DFT results

Compound; Space group; Theory; Unscreened Drude ħω_p [eV]; Lowest bare plasma energy over all polarisations [eV]; Position of the lowest plasmon resonance [eV]; Q_LSP (−ε′/ε″) at 633 nm; Solar absorptance of an opaque sample [%]; VLT (10 nm film) [%]
rhombohedral CuMg4Rh2; R-3m; r2SCAN; 5.00; 4.59; 12.57; 0.68; 32; 30